Simulation summary

| crystal | symmetry | method | result |
|---|---|---|---|
| cubic TmMn12Fe | Fm-3c | DFT (PBE) | unit-cell volume 1361 Å³; number of formula units Z 8 |
| orthorhombic BaSi2 | Pnma | MACE-MPA-0+D3(BJ) (machine-learned potential) | unit-cell volume (24 atoms) 668.0 Å³ |
| trigonal ordered HgS0.5Se0.5 | P3m1 | PET-OMat-S (machine-learned potential) | unit-cell volume (8 atoms) 231.1 Å³ |
| orthorhombic Hf3V3Ag4 | Amm2 | r2SCAN meta-GGA | unit-cell volume 346.4 Å³; number of formula units Z 2; volume per atom 17.32 Å³ |
| C49 TiSi2 | - | HSEsol | unit-cell volume (12 atoms) 164.6 Å³ |
| rhombohedral Sn2Ge2SSe3 | R-3m | DFT (PBE) | unit-cell volume (hexagonal axes) 592.8 Å³; number of formula units Z 3; volume per atom 24.70 Å³ |
| orthorhombic BaTi2O5 | Pnma | r2SCAN meta-GGA | unit-cell volume 440.6 Å³; number of formula units Z 4; volume per atom 13.77 Å³ |
| Nd3CuO | Cmcm | r2SCAN meta-GGA | unit-cell volume (20 atoms) 455.6 Å³ |
| orthorhombic LiCaBiMoO6 | Pna2_1 | HSEsol | unit-cell volume (Z = 4) 595.2 Å³ |
| rhombohedral Be2Zn3Se2Te3 | R3m | DFT (PBEsol) | unit-cell volume (hexagonal axes, 30 atoms) 703.9 Å³ |
| rhombohedral NaCrSe2 | R-3m | r²SCAN+rVV10 | unit-cell volume (hexagonal axes) 244.9 Å³; number of atoms in the cell 12; volume per atom 20.41 Å³ |
| PbY2F8 | C2/m | r2SCAN meta-GGA | unit-cell volume 295.5 Å³; number of atoms in the cell 22 |